{"formula": "rhombohedral TlKCl2", "sg": "R-3m", "xc": "r²SCAN+rVV10", "volume of the conventional unit cell (hexagonal axes) [Å³]": 375.4, "number of atoms in the cell": 12, "volume per atom [Å³]": 31.28}